Computed values

- PtSc (space group #63): r²SCAN Sc 3d partial density of states at the Fermi level per eV per Sc atom 0.83, Pt 5d partial density of states at the Fermi level per eV per Pt atom 0.14
- CaAs2F12 (space group #115), p-type transport: r²SCAN + spin-orbit coupling (remark: The holes are so heavy that they may hop rather than move in bands, which the calculation assumes) 600 K Seebeck coefficient when doped to 1e+18 carriers per cubic centimeter 845 μV K⁻¹, 600 K Seebeck coefficient when doped to 1e+19 carriers per cubic centimeter 647 μV K⁻¹, 600 K Seebeck coefficient when doped to 1e+20 carriers per cubic centimeter 448 μV K⁻¹, 600 K Seebeck coefficient when doped to 1e+21 carriers per cubic centimeter 252 μV K⁻¹
- Al3Zr2 (space group #43): rVV10 average volume per atom 19 Å^3/atom
- AgLaSrS3 (space group #62): r²SCAN+rVV10 EFG tensor eigenvalue Vzz for Ag 2.73 ×10²¹ V/m², silver electric field gradient (EFG) asymmetry parameter 0.61, EFG tensor eigenvalue Vzz for Sr 4.35 ×10²¹ V/m², strontium electric field gradient (EFG) asymmetry parameter 0.61, Sr quadrupolar coupling magnitude 32.1 MHz, highest-frequency Sr NQR line 5.18 MHz